Calculated properties

Task: estimate the r2SCAN with HSE06's shift result for amorphous Ge15Se43Te42 (remark: a learned potential made the glass).
Answer: refractive index at 1550 nm 3.440